Crystal & Symmetry & Method & Maximum ρλ over the transport axes [×10⁻¹⁶ Ω m²] \\
\hline
tetragonal TiWIr6 & P4/mmm, tetragonal & DFT-r2SCAN & 14.1 \\
rhombohedral Sc4Zn2GaAl & R-3m, rhombohedral & DFT-r2SCAN & 24.4 \\
Ag2SnSbS4 & Pmn21 & r²SCAN+rVV10 & 25.3 \\
tetragonal AgAl & P4/nmm, tetragonal & DFT-r2SCAN & 14.1 \\